{"formula": "LuRe2BC", "sg": "Cmcm", "xc": "DFT (r2SCAN)", "conventional cell volume [Å³]": 263.4, "number of atoms in the cell": 20, "volume per atom [Å³]": 13.17}
{"formula": "YScZn", "sg": "Pnma", "xc": "r2SCAN+rVV10", "conventional cell volume (Z = 4) [Å³]": 273.4}